DFT results

Formula; Symmetry; Theory; Result
TiW3B4; Amm2, orthorhombic; r2SCAN; "cell volume V (16 atoms) 164.3 Å³; volume per atom 10.27 Å³"
CuAu-ordered Ga2PAs; -; PBEsol; "volume of the unit cell 85.33 Å³; number of atoms in the cell 4"
MoGeSi; P4/nmm; r2SCAN+rVV10; "unit-cell volume 84.66 Å³; number of atoms in the cell 6; volume per atom 14.11 Å³"
InScO3; R3c, rhombohedral; r2SCAN+D3(BJ); "volume of the unit cell (hexagonal axes, Z = 6) 363.7 Å³; volume per atom 12.12 Å³"